First-principles data

Dy1 Na1 Se2 [R-3m, #166]; r2SCAN+rVV10 (remark: 4f levels left out); calculated direct gap Eg^dir 3.13 eV